fluorite CdF2 in Fm-3m / GLLB-SC / hole mass (harmonic mean over directions): 0.994 m_e
Mg2BaSb2 in P-3m1 / rev-vdW-DF2 / hole mass (harmonic mean over directions): 0.186 m_e
CuGaS2 in P3m1 / LAK / hole mass (harmonic mean over directions): 0.875 m_e [experiment: CuGaS2 (chalcopyrite, I-42d): hole mass 0.69 m_e]
Al3Ga3P5As in Pmm2, +1% strain applied along the [100] axis / GGA-PBE / hole mass (harmonic mean over directions): 0.264 m_e / energy relative to the unstrained cell: 0.836 meV/atom / uniaxial stress, positive in tension: 1.232 GPa
WMoO6 in P4/nmm / LAK (remark: doubtful: the gap is so narrow that the bands may be inverted) / hole mass (harmonic mean over directions): 1.567 m_e
SiGe5N8 in R-3m / GGA-PBEsol / hole mass (harmonic mean over directions): 0.763 m_e / energy of mixing from Si3N4 and Ge3N4 in the Fd-3m structure: 3.990 meV/atom
Al4P3As in P-4m2 / GGA-PBEsol / hole mass (harmonic mean over directions): 0.330 m_e / shear modulus (Hill average): 44.15 GPa / Young's modulus (Hill average): 112.5 GPa / elastic constant C11: 151.1 GPa / elastic constant C12: 35.44 GPa
LuScSi2O7 in C2, -1.6% biaxial strain in the (010) plane / GGA-PBE / hole mass (harmonic mean over directions): 2.939 m_e / energy relative to the unstrained cell: 5.158 meV/atom / mean in-plane stress, positive in tension: -4.216 GPa
BiSbSe2Te in R3m / PBEsol+D3(BJ) (remark: doubtful: the gap is so narrow that the bands may be inverted) / hole mass (harmonic mean over directions): 0.067 m_e
SnGeSi2O8 in P1, (001) in-plane biaxial strain of +2.4% / GGA-PBE (remark: doubtful) / hole mass (harmonic mean over directions): 3.148 m_e
wurtzite AlP in P63mc / AM05 / hole mass (harmonic mean over directions): 0.435 m_e
Mg2CdO3 in P-3m1 / GGA-PBEsol (remark: doubtful) / hole mass (harmonic mean over directions): 0.941 m_e
3C-SiC in F-43m, -1% strain applied along the [110] axis / PBE+D3(BJ) / hole mass (harmonic mean over directions): 0.515 m_e / energy relative to the unstrained cell: 1.543 meV/atom / uniaxial stress, positive in tension: -4.872 GPa [experiment: unstrained SiC (3C, F-43m): hole mass 0.45 m_e]
Al2GaInN4 in Pm / DFT-LDA / hole mass (harmonic mean over directions): 0.575 m_e
BiNaSe2 in R-3m, using the NaInSe2 cell parameters / GGA-PBEsol / hole mass (harmonic mean over directions): 0.900 m_e
GaYN2 in P-4m2, (110) in-plane biaxial strain of +0.75% / GGA-PBEsol / hole mass (harmonic mean over directions): 1.374 m_e / shear modulus (Hill average): 32.68 GPa / Young's modulus (Hill average): 90.74 GPa / energy relative to the unstrained cell: 0.535 meV/atom / mean in-plane stress, positive in tension: 0.801 GPa